Computed values

We ran r²SCAN+rVV10 with HSE06 band edges on I_Se in monoclinic GaSe (C2/m) (Wyckoff position 4i (0.04, 0, 0.33), at the chemical potential limit that most favours the defect) (remark: further charges may be stable) and found that its formation energy with Fermi level at valence band top (charge +1) is -0.07 eV, its formation energy with Fermi level at valence band top (charge 0) is 1.80 eV, its formation energy with Fermi level at valence band top (charge -1) is 3.59 eV, its formation energy with Fermi level at valence band top (charge -2) is 5.96 eV and its formation energy with Fermi level at valence band top (charge -3) is 8.40 eV. When Pb on Bi's site in BiInTe2 (R3m) (in the growth that favours it most) is calculated with r²SCAN+rVV10 with HSE06 band edges (remark: The perfect crystal gains by a distortion that a defect or a carrier set off in another calculation, so it is probably unstable at 0 K, and these numbers are for the undistorted form), the formation energy with Fermi level at valence band top (charge 0) is -0.08 eV and the formation energy with Fermi level at valence band top (charge -1) is -0.08 eV. We ran r²SCAN with HSE06 band edges on Hg on Mg's site in Mg3HgO4 (Cmmm) (site 4f at 0.25 0.25 0.5, in equilibrium with the phases into which the crystal would decompose) and found that its formation energy with Fermi level at valence band top (charge -1) is 2.73 eV and its formation energy with Fermi level at valence band top (charge -2) is 5.14 eV. We ran r²SCAN+rVV10 with HSE06 band edges on In on Cd's site in stannite Cu2CdSiTe4 (I-42m) (in the growth that favours it most) and found that its formation energy with Fermi level at valence band top (charge +1) is 0.02 eV, its formation energy with Fermi level at valence band top (charge 0) is 1.16 eV and its formation energy with Fermi level at valence band top (charge -1) is 2.38 eV.